Simulation summary

| Formula | Space group | experiment | Method | Result |
|---|---|---|---|---|
| Ti3AuC | Pm-3m | - | r2SCAN | E above hull 0.0 meV atom⁻¹; cohesion energy 5.74 eV atom⁻¹; DOS(EF) 0.38 per eV per atom; Sommerfeld constant without mass enhancement 4.45 mJ/(mol K²); theoretical density 8.11 g/cm^3; formation energy with SOC -0.743 eV atom⁻¹ |
| monoclinic barium lanthanum copper oxide (Ba8La4Cu12O27) | C2/m, no. 12 | - | r2SCAN | E above hull 5 meV atom⁻¹; cohesion energy 5.09 eV atom⁻¹; DOS(EF) 0.20 per eV per atom; Sommerfeld constant without mass enhancement 24.0 mJ/(mol K²); theoretical density 6.54 g/cm^3 |
| orthorhombic copper indium chromium sulfide (CuInCrS4) | Imma, no. 74 | - | r2SCAN | E above hull 69 meV atom⁻¹; cohesion energy 3.78 eV atom⁻¹; DOS(EF) 0.45 per eV per atom; Sommerfeld constant without mass enhancement 7.42 mJ/(mol K²); theoretical density 4.48 g/cm^3 |
| La2Ag | I4/mcm | - | r2SCAN | E above hull 33 meV atom⁻¹; cohesion energy 3.73 eV atom⁻¹; DOS(EF) 1.17 per eV per atom; Sommerfeld constant without mass enhancement 8.28 mJ/(mol K²); theoretical density 6.95 g/cm^3 |
| monoclinic Ag2Sb3S6 | C2/m, no. 12 | - | r2SCAN | E above hull 63 meV atom⁻¹; cohesion energy 3.03 eV atom⁻¹; DOS(EF) 0.43 per eV per atom; Sommerfeld constant without mass enhancement 11.1 mJ/(mol K²); theoretical density 5.18 g/cm^3; formation energy with SOC -0.189 eV atom⁻¹ |
| Cr2ZrTaO8 | Cmmm | - | r2SCAN | E above hull 69 meV atom⁻¹; cohesion energy 6.44 eV atom⁻¹; DOS(EF) 0.27 per eV per atom; Sommerfeld constant without mass enhancement 7.7 mJ/(mol K²); theoretical density 6.35 g/cm^3; formation energy with SOC -2.828 eV atom⁻¹ |
| monoclinic intermetallic SrCoZn11 | C2/m, no. 12 | - | r2SCAN | E above hull 88 meV atom⁻¹; cohesion energy 1.87 eV atom⁻¹; DOS(EF) 0.31 per eV per atom; Sommerfeld constant without mass enhancement 9.5 mJ/(mol K²); theoretical density 7.12 g/cm^3 |
| orthorhombic barium manganese plutonium selenide (Ba2MnPuSe5) | Cmc21, no. 36 | - | r2SCAN+rVV10 | E above hull 8 meV atom⁻¹; cohesion energy 4.63 eV atom⁻¹; DOS(EF) 0.19 per eV per atom; Sommerfeld constant without mass enhancement 3.96 mJ/(mol K²); theoretical density 6.12 g/cm^3; formation energy with SOC -1.844 eV atom⁻¹ |
| orthorhombic calcium tin chloride (Ca3SnCl2) | Immm, no. 71 | - | r2SCAN+rVV10 | E above hull 142 meV atom⁻¹; cohesion energy 3.77 eV atom⁻¹; DOS(EF) 0.05 per eV per atom; Sommerfeld constant without mass enhancement 0.72 mJ/(mol K²); theoretical density 3.03 g/cm^3; formation energy with SOC -1.653 eV atom⁻¹ |
| Y2NiSn6 | Cmmm | - | r2SCAN | E above hull 0.0 meV atom⁻¹; cohesion energy 4.10 eV atom⁻¹; DOS(EF) 0.32 per eV per atom; Sommerfeld constant without mass enhancement 6.84 mJ/(mol K²); theoretical density 7.23 g/cm^3; formation energy with SOC -0.489 eV atom⁻¹ |
| tetragonal zinc gallium oxide (Zn3GaO4) | I-42m, no. 121 | - | r2SCAN | E above hull 132 meV atom⁻¹; cohesion energy 3.89 eV atom⁻¹; DOS(EF) 0.10 per eV per atom; Sommerfeld constant without mass enhancement 1.84 mJ/(mol K²); theoretical density 5.65 g/cm^3 |
| Ba3CuTc2O9 | C2/m | - | r2SCAN | E above hull 17 meV atom⁻¹; cohesion energy 5.41 eV atom⁻¹; DOS(EF) 0.38 per eV per atom; Sommerfeld constant without mass enhancement 13.3 mJ/(mol K²); theoretical density 6.79 g/cm^3 |
| L10 AgSbTe2 | - | AgSbTe2 (Fm-3m): density = 7.12 g/cm³ (composition may be Ag19Sb29Te52), formation enthalpy = -44.5 kJ/mol (298 K, EMF) | r2SCAN+rVV10 | E above hull 67 meV atom⁻¹; cohesion energy 2.79 eV atom⁻¹; DOS(EF) 0.35 per eV per atom; Sommerfeld constant without mass enhancement 3.32 mJ/(mol K²); theoretical density 7.26 g/cm^3; formation energy with SOC -0.039 eV atom⁻¹ |
| Er5Co2Te2 | Cmcm | - | r2SCAN | E above hull 0.0 meV atom⁻¹; DOS(EF) 0.49 per eV per atom; Sommerfeld constant without mass enhancement 10.35 mJ/(mol K²); theoretical density 9.28 g/cm^3; M_tot (excl. 4f) 0.07 μB per formula unit |
| SrLaRh2In4 | Amm2 | - | r2SCAN | E above hull 2 meV atom⁻¹; cohesion energy 3.96 eV atom⁻¹; DOS(EF) 0.42 per eV per atom; Sommerfeld constant without mass enhancement 7.84 mJ/(mol K²); theoretical density 7.88 g/cm^3 |
| CaScPt | Pnma | - | r2SCAN | E above hull 0.0 meV atom⁻¹; cohesion energy 4.87 eV atom⁻¹; DOS(EF) 0.87 per eV per atom; Sommerfeld constant without mass enhancement 6.12 mJ/(mol K²); theoretical density 6.67 g/cm^3; formation energy with SOC -0.936 eV atom⁻¹ |